Simulation summary

r²SCAN run on Fe5Ag2NaS9 (P2_1) finished: total magnetic moment per formula unit = 0.00 μB
PBE run on NbKN2 (Fd-3m) finished: total spin moment = 0.00 μB per formula unit